Calculated properties

## Ac4Ni3O9 (space group I4mm)
r²SCAN results
unit-cell volume (32 atoms): 445.1 Å³
volume per atom: 13.91 Å³

## AlTlMgTe<sub>4</sub> (space group I-4, #82)
r²SCAN results
volume of the conventional unit cell: 485.2 Å³
number of formula units Z: 2

## InTeI (space group P2<sub>1</sub>/c, #14)
HSE06+D3 results
cell volume V (Z = 4): 437.9 Å³
volume per atom: 36.49 Å³

## RuIrCa (space group Imma, #74)
PBEsol results
unit cell volume (Z = 4): 208.0 Å³
volume per atom: 17.33 Å³

## 1T-VSe<sub>2</sub> (space group P-3m1, #164)
rVV10 results
unit-cell volume (3 atoms): 62.37 Å³
volume per atom: 20.79 Å³

## Al<sub>6</sub>AgCuTi<sub>4</sub> (space group C2/m, #12)
PBEsol results
volume of the unit cell: 368.0 Å³
number of atoms in the cell: 24

## HfCa<sub>2</sub>S<sub>4</sub> (space group I4/mmm, #139)
PBEsol results
unit-cell volume (Z = 2): 332.5 Å³

## FeKO<sub>2</sub> (space group P6<sub>3</sub>22, #182)
r2SCAN+U results
cell volume (16 atoms): 304.0 Å³

## HfK<sub>2</sub>Se<sub>3</sub> (space group P-31m, #162)
r2SCAN+rVV10 results
unit cell volume (12 atoms): 339.7 Å³
volume per atom: 28.31 Å³

## SbP<sub>3</sub>Se<sub>6</sub> (space group P2<sub>1</sub>/m, #11)
PET-OMat-S+D3(BJ) (machine-learned potential) results
cell volume V: 465.3 Å³
number of formula units Z: 2

## NiCe (space group Cmcm, #63)
MACE-MPA-0 (machine-learned potential) results
remark: doubtful: it relaxed to a cell whose proportions differ from the given one's by over 8%
unit cell volume (8 atoms): 163.9 Å³

## LuY<sub>3</sub>S<sub>3</sub>O<sub>4</sub> (space group Amm2, #38)
r²SCAN results
cell volume V (22 atoms): 366.6 Å³
volume per atom: 16.66 Å³

## Rh<sub>3</sub>HfB (space group Pm-3m, #221)
PBEsol results
unit cell volume (5 atoms): 67.67 Å³

## C<sub>16</sub>H<sub>10</sub>CdN<sub>4</sub>O<sub>2</sub> (space group P-1, #2)
rVV10 results
conventional cell volume: 334.2 Å³
number of formula units Z: 1

## Ta<sub>9</sub>Zr<sub>7</sub>C<sub>16</sub> (space group P-1, #2)
r²SCAN results
volume of the conventional unit cell (Z = 1): 379.8 Å³

## ReB<sub>2</sub> (space group R-3m, #166)
r²SCAN results
unit cell volume (hexagonal axes, 27 atoms): 245.4 Å³
volume per atom: 9.090 Å³